DFT results

compound & symmetry & method & result \\
\hline
Cs2SnBrI5 & I4mm & r²SCAN+D3(BJ)-ATM & cell volume V 779.5 Å³; number of formula units Z 2 \\
Ca2CrNbO6 & C2/m, No. 12 & MACE-MPA-0+D3(BJ) (machine-learned potential) & cell volume V 237.0 Å³; number of formula units Z 2; volume per atom 11.85 Å³ \\